First-principles data

According to HSE06+SOC, electron transport in Ba3ScTe5 (barium scandium telluride) [No. 193] has a thermopower S with 1e+18 carriers/cm³ at 900 K of 3 uV/K, a thermopower S with 1e+19 carriers/cm³ at 900 K of 3 uV/K, a thermopower S with 1e+20 carriers/cm³ at 900 K of 4 uV/K and a thermopower S with 1e+21 carriers/cm³ at 900 K of 13 uV/K.
At the HSE06+SOC level, electrons in Cd8Te7Se [F-43m] shows a thermopower S with 1e+18 carriers/cm³ at 900 K of -360 uV/K, a thermopower S with 1e+19 carriers/cm³ at 900 K of -178 uV/K and a thermopower S with 1e+20 carriers/cm³ at 900 K of -63 uV/K.
According to HSE06+SOC, hole transport in Sr2Cu2ZnO2S2 [No. 139] has a thermopower S with 1e+18 carriers/cm³ at 900 K of 704 uV/K, a thermopower S with 1e+19 carriers/cm³ at 900 K of 507 uV/K, a thermopower S with 1e+20 carriers/cm³ at 900 K of 314 uV/K and a thermopower S with 1e+21 carriers/cm³ at 900 K of 147 uV/K.
According to r2SCAN+SOC, electron transport in CaZrN2 (calcium zirconium nitride) [No. 166] (remark: The undoped crystal's own electrons and holes change the coefficient by 10 μV/K or more up to 10¹⁸ per cm³ at 900 K, and the second set's often at heavier doping and lower temperature too. Those values hang on the gap, and on giving electrons and holes the same relaxation time. r2SCAN usually makes a gap too narrow. HSE06 gives these bands a gap of 1.38 eV) has a thermopower S with 1e+18 carriers/cm³ at 900 K of -463 uV/K, a thermopower S with 1e+19 carriers/cm³ at 900 K of -418 uV/K, a thermopower S with 1e+20 carriers/cm³ at 900 K of -230 uV/K and a thermopower S with 1e+21 carriers/cm³ at 900 K of -81 uV/K.
At the r2SCAN+SOC level, electron transport in Y4N2Te2Se [No. 12] (remark: The undoped crystal's own electrons and holes change the coefficient by 10 μV/K or more up to 10¹⁸ per cm³ at 600 K and up to 10¹⁹ at 900 K, and the second set's often at heavier doping and lower temperature too. Those values hang on the gap, and on giving electrons and holes the same relaxation time. r2SCAN usually makes a gap too narrow. HSE06 gives these bands a gap of 1.05 eV) shows a thermopower S with 1e+18 carriers/cm³ at 900 K of -11 uV/K, a thermopower S with 1e+19 carriers/cm³ at 900 K of -402 uV/K, a thermopower S with 1e+20 carriers/cm³ at 900 K of -271 uV/K and a thermopower S with 1e+21 carriers/cm³ at 900 K of -75 uV/K.
According to r2SCAN+SOC, hole transport in ordered GeTe0.5Se0.5 [No. 160] (remark: The undoped crystal's own electrons and holes change the coefficient by 10 μV/K or more up to 10¹⁸ per cm³ at 300 K, up to 10¹⁹ at 600 K and up to 10²⁰ at 900 K, and the second set's often at heavier doping and lower temperature too. Those values, of which some even have their sign reversed, hang on the gap, and on giving electrons and holes the same relaxation time. r2SCAN usually makes a gap too narrow. HSE06 gives these bands a gap of 0.30 eV) has a thermopower S with 1e+18 carriers/cm³ at 900 K of -85 uV/K, a thermopower S with 1e+19 carriers/cm³ at 900 K of -53 uV/K, a thermopower S with 1e+20 carriers/cm³ at 900 K of 125 uV/K and a thermopower S with 1e+21 carriers/cm³ at 900 K of 65 uV/K.
At the HSE06+SOC level, hole transport in scheelite-type sodium pertechnetate shows a thermopower S with 1e+18 carriers/cm³ at 900 K of 889 uV/K, a thermopower S with 1e+19 carriers/cm³ at 900 K of 691 uV/K, a thermopower S with 1e+20 carriers/cm³ at 900 K of 493 uV/K and a thermopower S with 1e+21 carriers/cm³ at 900 K of 296 uV/K.
According to r2SCAN+SOC, holes in Sr3P6O6N8 [P-3] has a thermopower S with 1e+18 carriers/cm³ at 900 K of 704 uV/K, a thermopower S with 1e+19 carriers/cm³ at 900 K of 506 uV/K, a thermopower S with 1e+20 carriers/cm³ at 900 K of 307 uV/K and a thermopower S with 1e+21 carriers/cm³ at 900 K of 112 uV/K.